Computed values

According to DFT (r2SCAN), Ti₆CO₃N₂ [C2/m, no. 12] has an ε2^inter(0.5 eV) of 13, an ε2^inter(0.75 eV) of 5.7, an ε2^inter(1 eV) of 7.3, an ε2^inter(1.25 eV) of 15, an ε2^inter(1.5 eV) of 16 and an ε2^inter(2 eV) of 16.